Simulation summary

With DFT (LDA), we obtain for CoCu₂Sn [P6̄m2] (remark: not the ground state) a total spin moment of 0.97 μB/formula unit.
With r2SCAN+rVV10, we obtain for LuAg3Br6 [R-3m] a total spin moment of 0.00 μB/formula unit.
Calculations on Hf₄MoAu₃ [P4/mmm] with DFT (r2SCAN) yield a total spin moment of 0.00 μB/formula unit.
Calculations on Mn₃SnN [R3̄m] with RPBE yield a total spin moment of 0.00 μB/formula unit.
With DFT (r2SCAN), we obtain for LuY₃H₆ [F4̄3m] a total spin moment of 1.25 μB/formula unit.
With r2SCANh, we obtain for AgAl₃S₅ [Cm] a total spin moment of 0.00 μB/formula unit.
Calculations on Fe₅Si [P3̄m1] with DFT (r2SCAN) yield a total spin moment of 12.5 μB/formula unit.
Calculations on CsNaSiO₃ [C2/m] with DFT (r2SCAN) yield a total spin moment of 0.00 μB/formula unit.
Calculations on AcPt₃S₄ [Pm3̄n] with r2SCAN+rVV10 yield a total spin moment of 0.00 μB/formula unit.
With r2SCAN+rVV10, we obtain for Th₃IrTe₂ [P4/mmm] (remark: the magnetic order is undecided) a total spin moment of 1.15 μB/formula unit.
With r2SCAN+U, we obtain for Cu₉Ta₁₆O₄₈ [Fmmm] a total spin moment of 7.00 μB/formula unit.
Calculations on BeFe₂Br₈ [P1] with r2SCAN+U+rVV10 yield a total spin moment of 0.00 μB/formula unit.